Computed values

Formula  Symmetry  Theory  Result
Ag1 Mg1 Pt1 Sr1  R3m, no. 160  DFT (r2SCAN)  ρλ figure of merit along the worst transport axis 24.9 ×10⁻¹⁶ Ω m²
Ga6 La1 Sc2  P6/mmm, no. 191  DFT (r2SCAN)  ρλ figure of merit along the worst transport axis 19.8 ×10⁻¹⁶ Ω m²
Ca1 Ge1 Rh2 Si1  P4/nmm, no. 129  DFT (r2SCAN)  ρλ figure of merit along the worst transport axis 47.0 ×10⁻¹⁶ Ω m²
Ag2 Ca2 Ge1  C2/m, no. 12  DFT (r2SCAN)  ρλ figure of merit along the worst transport axis 39.1 ×10⁻¹⁶ Ω m²
Zr3CuZn8  R3m  DFT (r2SCAN)  ρλ figure of merit along the worst transport axis 49.5 ×10⁻¹⁶ Ω m²; transport spin polarization -26 %
Au2 Sc3  P4/mbm, no. 127  DFT (r2SCAN)  ρλ figure of merit along the worst transport axis 29.1 ×10⁻¹⁶ Ω m²
HfTi3P4  P3m1  DFT (r2SCAN)  ρλ figure of merit along the worst transport axis 36.0 ×10⁻¹⁶ Ω m²
Dy1 Fe4 Si2  Pnnm, no. 58  DFT (r2SCAN)  ρλ figure of merit along the worst transport axis 22.3 ×10⁻¹⁶ Ω m²; transport spin polarization 67 %
Bi1 In2 Sn1  P4/mmm, no. 123  r2SCAN+rVV10  ρλ figure of merit along the worst transport axis 9.62 ×10⁻¹⁶ Ω m²
RhIr2Sn4  C2/m  DFT (r2SCAN)  ρλ figure of merit along the worst transport axis 39.0 ×10⁻¹⁶ Ω m²
InSb2Te  P4/mmm  r2SCAN+rVV10  ρλ figure of merit along the worst transport axis 11.3 ×10⁻¹⁶ Ω m²
Ag1 Au4 Pt4  I4/mmm, no. 139  DFT (r2SCAN)  ρλ figure of merit along the worst transport axis 10.9 ×10⁻¹⁶ Ω m²
In1 Pd6 Pt5  Cmmm, no. 65  DFT (r2SCAN)  ρλ figure of merit along the worst transport axis 9.60 ×10⁻¹⁶ Ω m²
La2 P3  R-3m, no. 166  DFT (r2SCAN)  ρλ figure of merit along the worst transport axis 306 ×10⁻¹⁶ Ω m²
Cu1 In1 Y1  P63/mmc, no. 194  DFT (r2SCAN)  ρλ figure of merit along the worst transport axis 19.2 ×10⁻¹⁶ Ω m²
In1 La12 Pd5  Immm, no. 71  DFT (r2SCAN)  ρλ figure of merit along the worst transport axis 34.5 ×10⁻¹⁶ Ω m²
Ga2 Pt3 Sn1  P21/m, no. 11  DFT (r2SCAN)  ρλ figure of merit along the worst transport axis 31.5 ×10⁻¹⁶ Ω m²
Cu8 S8 Sn1  P-4m2, no. 115  DFT (r2SCAN)  ρλ figure of merit along the worst transport axis 23.5 ×10⁻¹⁶ Ω m²
Mg2 Ni9 Y1  R-3m, no. 166  DFT (r2SCAN)  ρλ figure of merit along the worst transport axis 16.2 ×10⁻¹⁶ Ω m²; transport spin polarization 21 %
Ga1 Ir1 Mg2  P63/mmc, no. 194  DFT (r2SCAN)  ρλ figure of merit along the worst transport axis 14.4 ×10⁻¹⁶ Ω m²
Au1 Cu1 Pd1 Ti1  I-4m2, no. 119  DFT (r2SCAN)  ρλ figure of merit along the worst transport axis 37.7 ×10⁻¹⁶ Ω m²; transport spin polarization -3 %
Ag1 Ge1 Y2  Amm2, no. 38  DFT (r2SCAN)  ρλ figure of merit along the worst transport axis 48.4 ×10⁻¹⁶ Ω m²
Ca1 In4 S8 Sn1  R3m, no. 160  r2SCAN+rVV10  ρλ figure of merit along the worst transport axis 91.8 ×10⁻¹⁶ Ω m²
La4 P1 Te3  Cmmm, no. 65  r2SCAN+rVV10  ρλ figure of merit along the worst transport axis 35.3 ×10⁻¹⁶ Ω m²